AlB2-type scandium diboride (at 1.5 gigapascals) was studied in GGA-PBE, where its D(E) averaged from about 0.2 eV below to about 0.2 eV above E_F equals 0.307 states/eV per atom and its mean Fermi speed equals 5.990 10⁵ m/s.
C2HfSi in P-4m2 (-3% [100] uniaxial strain, lateral dimensions fixed) was studied in LDA, where its total energy per atom referenced to zero strain equals 12.89 meV atom⁻¹ and its longitudinal stress in uniaxial tension (+) or compression (−) equals -11.17 GPa.
SrPtSn in P-62m (no spin) was studied in r²SCAN, where its density equals 9.21 g/cc, its energy of cohesion equals 4.46 eV atom⁻¹ and its DOS at E_F equals 0.42 per eV per atom.
Within r2SCAN+D4, ScGaCl4 in P2/c is found to have a volume per atom of 26.9 Å³/atom.